{"compound": "Ta2VB6", "space_group": "P6/mmm", "method": "r2SCAN", "abs(CQ) for V [MHz]": 1.51, "frequency of the uppermost V NQR line [MHz]": 0.321}
{"compound": "orthorhombic ordered YAlGe₀.₅Si₀.₅", "space_group": "Amm2", "method": "r2SCAN", "abs(CQ) for Ge [MHz]": 28.0, "frequency of the uppermost Ge NQR line [MHz]": 4.40, "principal EFG component Vzz at the Si site [×10²¹ V/m²]": 2.26, "η of the EFG at Si": 0.69}
{"compound": "LiCrSnS4", "space_group": "Imma", "method": "r2SCAN", "abs(CQ) for Cr [MHz]": 2.93, "frequency of the uppermost Cr NQR line [MHz]": 1.48, "principal EFG component Vzz at the Sn site [×10²¹ V/m²]": -3.70, "η of the EFG at Sn": 0.33}
{"compound": "tetragonal Cs₂RuCl₄F₂", "space_group": "I4/mmm", "method": "r²SCAN+rVV10", "abs(CQ) for Ru [MHz]": 183, "frequency of the uppermost Ru NQR line [MHz]": 54.8, "principal EFG component Vzz at the Cl site [×10²¹ V/m²]": 17.6, "η of the EFG at Cl": 0.36, "abs(CQ) for Cl [MHz]": 34.8, "frequency of the uppermost Cl NQR line [MHz]": 17.8}
{"compound": "triclinic Ba₂GaHP₄O₁₄", "space_group": "P1̄", "method": "r2SCAN", "abs(CQ) for Ga [MHz]": 4.32, "frequency of the uppermost Ga NQR line [MHz]": 2.38, "principal EFG component Vzz at the H site [×10²¹ V/m²]": 0.49, "η of the EFG at H": 0.59, "abs(CQ) for H [MHz]": 0.034, "frequency of the uppermost H NQR line [MHz]": 0.030}
{"compound": "Ba2NiPt4Ge3", "space_group": "P-4m2", "method": "r2SCAN", "abs(CQ) for Ni [MHz]": 4.55, "frequency of the uppermost Ni NQR line [MHz]": 2.31}
{"compound": "tetragonal Ca₄Zn", "space_group": "P4̄2₁c", "method": "r2SCAN", "abs(CQ) for Zn [MHz]": 2.34, "frequency of the uppermost Zn NQR line [MHz]": 0.701}
{"compound": "Hf3NiGa2Al3", "space_group": "P-62m", "method": "r2SCAN", "abs(CQ) for Ni [MHz]": 7.31, "frequency of the uppermost Ni NQR line [MHz]": 3.66, "principal EFG component Vzz at the Ga site [×10²¹ V/m²]": -4.85, "η of the EFG at Ga": 0.00, "abs(CQ) for Ga [MHz]": 20.1, "frequency of the uppermost Ga NQR line [MHz]": 10.0}
{"compound": "orthorhombic ordered Na₀.₅Li₀.₅TlTe", "space_group": "Ibam", "method": "r²SCAN+rVV10", "abs(CQ) for Li [MHz]": 0.017, "frequency of the uppermost Li NQR line [MHz]": 0.010, "principal EFG component Vzz at the Tl site [×10²¹ V/m²]": -10.3, "η of the EFG at Tl": 0.10, "principal EFG component Vzz at the Te site [×10²¹ V/m²]": 5.02, "η of the EFG at Te": 0.06}
{"compound": "monoclinic Ca₂TiSn₂O₈", "space_group": "C2/m", "method": "r2SCAN", "abs(CQ) for Ti [MHz]": 21.4, "frequency of the uppermost Ti NQR line [MHz]": 4.29, "principal EFG component Vzz at the Sn site [×10²¹ V/m²]": 6.83, "η of the EFG at Sn": 0.04}
{"compound": "Ca2MnTa2O8", "space_group": "C2/c", "method": "r²SCAN+U", "abs(CQ) for Mn [MHz]": 34.7, "frequency of the uppermost Mn NQR line [MHz]": 10.3, "principal EFG component Vzz at the Ta site [×10²¹ V/m²]": 5.09, "η of the EFG at Ta": 0.13, "abs(CQ) for Ta [MHz]": 390, "frequency of the uppermost Ta NQR line [MHz]": 83.5}
{"compound": "rhombohedral TiNbC₂", "space_group": "R3̄m", "method": "r2SCAN", "abs(CQ) for Nb [MHz]": 8.60, "frequency of the uppermost Nb NQR line [MHz]": 1.43, "principal EFG component Vzz at the C site [×10²¹ V/m²]": 0.01}
{"compound": "Nb6InGa", "space_group": "R-3", "method": "r2SCAN", "abs(CQ) for In [MHz]": 5.59, "frequency of the uppermost In NQR line [MHz]": 0.932, "principal EFG component Vzz at the Ga site [×10²¹ V/m²]": -1.80, "η of the EFG at Ga": 0.00, "abs(CQ) for Ga [MHz]": 7.43, "frequency of the uppermost Ga NQR line [MHz]": 3.71}
{"compound": "NaMgFeF6", "space_group": "P321", "method": "r²SCAN+U", "abs(CQ) for Mg [MHz]": 1.34, "frequency of the uppermost Mg NQR line [MHz]": 0.401}
{"compound": "tetragonal Ba₂InSn₇", "space_group": "P4̄m2", "method": "r2SCAN", "abs(CQ) for In [MHz]": 98.0, "frequency of the uppermost In NQR line [MHz]": 16.3}
{"compound": "monoclinic CsCaTiCl₆", "space_group": "C2", "method": "r²SCAN+U+rVV10", "abs(CQ) for Ca [MHz]": 0.976, "frequency of the uppermost Ca NQR line [MHz]": 0.208, "principal EFG component Vzz at the Ti site [×10²¹ V/m²]": 8.73, "η of the EFG at Ti": 0.06, "abs(CQ) for Ti [MHz]": 52.2, "frequency of the uppermost Ti NQR line [MHz]": 11.2}
{"compound": "La2MgPd4Zn3", "space_group": "P-4m2", "method": "r2SCAN", "abs(CQ) for Mg [MHz]": 0.645, "frequency of the uppermost Mg NQR line [MHz]": 0.194}
{"compound": "tetragonal Ba₂CuGa₄Ge₃", "space_group": "P4̄m2", "method": "r2SCAN", "abs(CQ) for Cu [MHz]": 15.9, "frequency of the uppermost Cu NQR line [MHz]": 7.96}
{"compound": "Hf3Co4Ge2Si2", "space_group": "Immm", "method": "r2SCAN", "abs(CQ) for Ge [MHz]": 35.3, "frequency of the uppermost Ge NQR line [MHz]": 5.85, "principal EFG component Vzz at the Si site [×10²¹ V/m²]": -2.28, "η of the EFG at Si": 0.14}
{"compound": "tetragonal LiPd₂Tl", "space_group": "I4/mmm", "method": "r2SCAN", "abs(CQ) for Pd [MHz]": 102, "frequency of the uppermost Pd NQR line [MHz]": 30.7, "principal EFG component Vzz at the Tl site [×10²¹ V/m²]": -15.8, "η of the EFG at Tl": 0.00}
{"compound": "orthorhombic GeS (germanium(II) sulfide)", "space_group": "Fddd", "method": "r2SCAN", "abs(CQ) for S [MHz]": 1.84, "frequency of the uppermost S NQR line [MHz]": 1.06}
{"compound": "orthorhombic BaNiAl₄", "space_group": "Cmcm", "method": "r2SCAN", "abs(CQ) for Ni [MHz]": 4.58, "frequency of the uppermost Ni NQR line [MHz]": 2.31}
{"compound": "C10H6Cl3NO2S", "space_group": "P-1", "method": "r²SCAN+rVV10", "abs(CQ) for S [MHz]": 33.0, "frequency of the uppermost S NQR line [MHz]": 16.9}
{"compound": "SrCa2S3", "space_group": "P-3m1", "method": "r2SCAN", "abs(CQ) for Ca [MHz]": 0.255, "frequency of the uppermost Ca NQR line [MHz]": 0.055}
{"compound": "tetragonal La₄In", "space_group": "I4/m", "method": "r2SCAN", "abs(CQ) for In [MHz]": 7.62, "frequency of the uppermost In NQR line [MHz]": 1.27}
{"compound": "LaRh3Sb", "space_group": "Cmcm", "method": "r2SCAN", "abs(CQ) for Sb [MHz]": 249, "frequency of the uppermost Sb NQR line [MHz]": 74.0}
{"compound": "monoclinic CsNaZnH₄", "space_group": "P2₁/m", "method": "r2SCAN", "abs(CQ) for Na [MHz]": 1.08, "frequency of the uppermost Na NQR line [MHz]": 0.585, "principal EFG component Vzz at the Zn site [×10²¹ V/m²]": -0.91, "η of the EFG at Zn": 0.60, "abs(CQ) for Zn [MHz]": 2.69, "frequency of the uppermost Zn NQR line [MHz]": 0.762}
{"compound": "orthorhombic LiNdGeO₄", "space_group": "Pbcn", "method": "r2SCAN", "abs(CQ) for Ge [MHz]": 30.2, "frequency of the uppermost Ge NQR line [MHz]": 5.03}
{"compound": "orthorhombic Sr₂InGeS₅", "space_group": "Cmc2₁", "method": "r2SCAN", "abs(CQ) for Ge [MHz]": 34.9, "frequency of the uppermost Ge NQR line [MHz]": 5.72}
{"compound": "trigonal Pd₂InS₃", "space_group": "P3̄m1", "method": "r2SCAN", "abs(CQ) for S [MHz]": 4.51, "frequency of the uppermost S NQR line [MHz]": 2.55}
{"compound": "hexagonal Dy₃CuGeS₇", "space_group": "P6₃", "method": "r2SCAN", "abs(CQ) for Ge [MHz]": 9.12, "frequency of the uppermost Ge NQR line [MHz]": 1.52}
{"compound": "CsRbGeTeS2", "space_group": "C2/m", "method": "r²SCAN+rVV10", "abs(CQ) for Rb [MHz]": 8.85, "frequency of the uppermost Rb NQR line [MHz]": 5.05, "principal EFG component Vzz at the Ge site [×10²¹ V/m²]": -8.73, "η of the EFG at Ge": 0.74, "abs(CQ) for Ge [MHz]": 41.4, "frequency of the uppermost Ge NQR line [MHz]": 6.58}